formula; space group; functional; calculated band gap with SOC [eV]
As2BiSb; Pm, no. 6; HSE06; 0.00